* ordered Sr3As0.5P1.5 in P2_1/c: r²SCAN+rVV10 bulk modulus 33 GPa
* Cd4OF6 in P42/nmc, electrons: r²SCAN+SOC Seebeck coefficient at 300 K (doping 1e+18 per cm³) -366 μV/K, Seebeck coefficient at 300 K (doping 1e+19 per cm³) -179 μV/K, Seebeck coefficient at 300 K (doping 1e+20 per cm³) -52 μV/K